{"compound": "GaSiPN4", "space_group": "R-3, rhombohedral", "method": "first-order quasi-harmonic phonons in HSE06 (with r2SCAN's k-mesh correction)", "average linear thermal expansion coefficient at room temperature (HSE06) [ppm/°C]": 1.4, "mean αL (HSE06, 300–1000 K) [ppm/°C]": 2.8, "mode-averaged Gruneisen parameter ⟨γ⟩ from HSE06 at room temperature": 0.44, "thermal pressure coefficient γV at room temperature calculated with HSE06 [MPa/K]": 0.95, "B_Reuss at room temperature from HSE06 [GPa]": 229.2, "heat capacity at constant pressure at 300 K by HSE06 [J/(mol K)]": 99.4}
{"compound": "Mn2FeAl", "space_group": "Pmm2, orthorhombic", "method": "DFT-r2SCAN", "energy above hull (E_hull) [meV/atom]": 42, "energy of cohesion [eV atom⁻¹]": 3.82, "total DOS at the Fermi energy [per eV per atom]": 0.53, "Sommerfeld constant without mass enhancement [mJ/(mol K²)]": 5.00, "ρ [g/cm3]": 6.03}
{"compound": "Ni2B (dinickel boride)", "space_group": "I4/mcm, tetragonal", "system": "at 8 GPa", "method": "PBEsol+DMFT", "Sommerfeld coefficient γ [mJ/(mol K²)]": 5.310}
{"compound": "Ba3SrAg4", "space_group": "Pmm2, orthorhombic", "method": "DFT-r2SCAN", "energy above hull (E_hull) [meV/atom]": 8, "energy of cohesion [eV atom⁻¹]": 2.69, "total DOS at the Fermi energy [per eV per atom]": 0.72, "Sommerfeld constant without mass enhancement [mJ/(mol K²)]": 13.52, "ρ [g/cm3]": 5.47}
{"compound": "amorphous Zr80Ti20", "method": "DFT-r2SCAN", "remark": "a learned potential made the glass", "D(EF) [per eV per atom]": 1.2, "Sommerfeld constant from the bare density of states [×10⁻⁴ k_B/K per atom]": 3.5}
{"compound": "Pt2RhAl", "space_group": "Fmmm, orthorhombic", "method": "DFT-r2SCAN", "energy above hull (E_hull) [meV/atom]": 9, "energy of cohesion [eV atom⁻¹]": 5.78, "total DOS at the Fermi energy [per eV per atom]": 0.58, "Sommerfeld constant without mass enhancement [mJ/(mol K²)]": 5.48, "ρ [g/cm3]": 15, "formation energy per atom including spin-orbit coupling [eV atom⁻¹]": -0.660}
{"compound": "Hf2NbGe2", "space_group": "P4/mbm", "method": "PBEsol+DMFT", "Sommerfeld coefficient γ [mJ/(mol K²)]": 5.035}
{"compound": "Cr4InGaN2", "space_group": "P-6m2, hexagonal", "method": "DFT-r2SCAN", "energy above hull (E_hull) [meV/atom]": 84, "energy of cohesion [eV atom⁻¹]": 3.98, "total DOS at the Fermi energy [per eV per atom]": 0.25, "Sommerfeld constant without mass enhancement [mJ/(mol K²)]": 4.80, "ρ [g/cm3]": 6.98}